First-principles data

formula, symmetry, functional, bulk modulus [GPa]
gallium borate (GaBO3), "Pnma, #62", r²SCAN, 203